With r2SCAN+rVV10, we obtain for UCe2Tl2Se6 (space group No. 12) an E_f of -1.53 eV per atom.

Calculations on Pd2PtP (space group Pnma) with DFT (r2SCAN) yield an E_f of -0.44 eV per atom.

With DFT (r2SCAN), we obtain for Ru3NiAs4 (space group No. 6) an E_f of -0.32 eV per atom.

Calculations on cubic antiperovskite PbCa3O with DFT (r2SCAN) yield an E_f of -1.77 eV per atom.

With r2SCAN+rVV10, we obtain for CuCa (space group No. 194) an E_f of -0.07 eV per atom.

Calculations on BeB12N2 (space group No. 166) with r2SCAN+rVV10 yield an E_f of -0.50 eV per atom.

Calculations on Cu5AgTa2 (space group No. 123) with SevenNet-0 (machine-learned potential) yield an E_f of 0.14 eV per atom.

Calculations on ScYN2 (space group No. 123) (1/1 SL) with vdW-DF-cx yield an E_f of -2.20 eV per atom.